compound & symmetry & system & method & remark & result & measured \\
\hline
Cr1 Mn2 Na1 O6 & C2/m & - & r2SCAN+rVV10 & - & computed least direct gap 1.39 eV & - \\
ZrPd & P4/nmm & interstitial H & r²SCAN & - & binding energy of one added H atom 1.03 eV; volume that one added H atom takes up 2.2 Å³; change of the cell's net moment with one H atom added 0.00 μB & - \\
wurtzite aluminum nitride & P6$_3$mc & - & r²SCAN & - & computed band gap 4.93 eV & band gap = 6.2 eV (2H, 300 K) \\
beta1-trinickel silicide & - & -1.6% uniaxial deformation along [111] & PBE & doubtful & density of states within about 0.2 eV of the Fermi level 0.474 states/eV per atom & - \\
Ca2 Cr1 O6 Ru1 & P2$_1$/c & - & r²SCAN & - & density 5.03 g/cm³; energy above competing phases 57 meV/atom; cohesive energy 5.48 eV/atom; states at Fermi level 0.12 per eV per atom & - \\
Mg1 O8 Ta2 Zr1 & C2/c & - & HSE06 & - & computed least direct gap 5.86 eV & - \\
Mg1 Pd1 Sn1 & P6$_3$mc & - & r²SCAN & - & volume 19.6 Å³/atom & - \\
In2 Li1 Nb1 Zr2 & P4/mmm & - & PBEsol & - & formation energy -0.21 eV/atom & - \\